DFT results

We ran r2SCAN, from the optical spectrum on orthorhombic MnNiP [Pnma] and found that its free-carrier plasma energy is 3.05 eV.
We ran r2SCAN, from the optical spectrum on tetragonal Mg$_{2}$ZrIn$_{4}$ [I4/mmm] and found that its free-carrier plasma energy is 5.34 eV.
When tetragonal LiAl$_{4}$ [I4/m] is calculated with r2SCAN, from the optical spectrum, the free-carrier plasma energy is 8.89 eV.
When cubic Na$_{4}$PdAu$_{3}$ [Im-3m] is calculated with r2SCAN, from the optical spectrum, the free-carrier plasma energy is 4.89 eV.
When inverse perovskite Ti$_{3}$InN is calculated with r2SCAN, from the optical spectrum, the free-carrier plasma energy is 0.96 eV.
When Sr3Ca2ZrIr [P4/nmm] (wavelength: 633, thickness: 10) is calculated with PBEsol, from the optical spectrum, the free-carrier plasma energy is 1.85 eV.
When orthorhombic Ti$_{3}$Sn (wavelength: 633, thickness: 10) is calculated with PBEsol, from the optical spectrum, the free-carrier plasma energy is 2.37 eV.
When Tb2Co3Ge5 [Ibam] is calculated with r2SCAN, from the optical spectrum, the free-carrier plasma energy is 2.73 eV.